Simulation summary

* SrLaPt₂Sb₂ [P6̄m2, No. 187]: DFT (PBEsol) cell volume V 153.1 Å³, number of formula units Z 1, volume per atom 25.52 Å³